WNiCuAl (space group F-43m); DFT-PBEsol; conventional cell volume 205.8 Å³; number of atoms in the cell 16
IrCu3Ag2 (space group P-3m1); OFR2; cell volume V 82.43 Å³; number of formula units Z 1
CsRb3Gd4O8 (space group R-3m); MACE-MPA-0 (machine-learned potential); cell volume (hexagonal axes) 888.8 Å³; number of formula units Z 3
FeAuF6 (space group Fm-3m); r²SCAN+U; volume of the unit cell 515.2 Å³; number of atoms in the cell 32
BeZn2Te3 (space group Cc); DFT-PBEsol; cell volume (24 atoms) 618.6 Å³; volume per atom 25.78 Å³
Sc14Ni3Ga3 (space group P42/nmc); DFT-r2SCAN; volume of the unit cell 1628 Å³; number of atoms in the cell 80
Sr2AlO3I (space group P4/nmm); r²SCAN+rVV10; unit cell volume 244.7 Å³; number of atoms in the cell 14
Li4SnSe4 (space group Pnma); DFT-r2SCAN; volume of the conventional unit cell 828.0 Å³; number of formula units Z 4; volume per atom 23.00 Å³
MnSn4O4(PO4)5 (space group P1); r²SCAN+rVV10; volume of the unit cell (Z = 1) 462.4 Å³; volume per atom 13.60 Å³
SnGe3 (space group P3m1); DFT-PBEsol; unit cell volume 205.5 Å³; number of formula units Z 2; volume per atom 25.69 Å³
NiV2 (space group Fm-3m); DFT-PBE; volume of the unit cell (12 atoms) 174.3 Å³
Co2P2O7 (space group P21/c); DFT-HSE06; conventional cell volume (22 atoms) 239.6 Å³
BaGaAs (space group Cm); r²SCAN+rVV10; conventional cell volume 341.9 Å³; number of atoms in the cell 12; volume per atom 28.49 Å³
KLi2Bi (space group Pmmn); PET-OMAD-S+D3(BJ) (machine-learned potential); unit cell volume 204.6 Å³; number of formula units Z 2
C8H24N7Ta (space group C2/m); r²SCAN+rVV10; unit cell volume (Z = 4) 1339 Å³
HfAg (space group P4/nmm); DFT-r2SCAN; volume of the unit cell 77.24 Å³; number of formula units Z 2
ZrCo3P2 (space group P6/mmm); DFT-PBE; unit cell volume 74.86 Å³; number of formula units Z 1
La5YAu4Zn2 (space group I4mm); DFT-r2SCAN; unit cell volume (24 atoms) 625.6 Å³
Na2Pt (space group P6/mmm); DFT-PBE; unit cell volume (Z = 1) 58.14 Å³; volume per atom 19.38 Å³
Ti5VC3 (space group C2/m); DFT-r2SCAN; volume of the conventional unit cell 459.0 Å³; number of formula units Z 4
SrHfPt2 (space group Cmmm); OFR2; cell volume V (Z = 2) 167.7 Å³
Cd2GeTeSe3 (space group P1); r²SCAN+rVV10; unit-cell volume 197.0 Å³; number of formula units Z 1
Te-I; DFT-r2SCAN; volume of the unit cell 109.3 Å³; number of atoms in the cell 3
Ta3In3Al2 (space group P-62m); r²SCAN+SOC; cell volume V (8 atoms) 149.4 Å³
CuAg (space group P4/nmm); DFT-r2SCAN; unit cell volume 57.51 Å³; number of atoms in the cell 4; volume per atom 14.38 Å³
Ti2PtPdGa2 (space group P-6m2); SCAN; unit cell volume (6 atoms) 89.26 Å³
Hf5Cd4Al (space group P4/mmm); r²SCAN+SOC; unit cell volume 202.6 Å³; number of atoms in the cell 10
TiWO5 (space group Amm2); PET-OMat-S (machine-learned potential); cell volume V 188.2 Å³; number of atoms in the cell 14; volume per atom 13.44 Å³
V2NbC2 (space group C2/c); DFT-PBEsol; unit-cell volume 219.5 Å³; number of atoms in the cell 20; volume per atom 10.98 Å³
orthorhombic ZnAs; DFT-r2SCAN; volume of the conventional unit cell (Z = 8) 310.7 Å³
InGaAlP3 (space group Imm2); DFT-PBEsol; cell volume V (12 atoms) 262.5 Å³
CaAu2Al4Si (space group P4/nmm); DFT-r2SCAN; conventional cell volume 300.8 Å³; number of atoms in the cell 16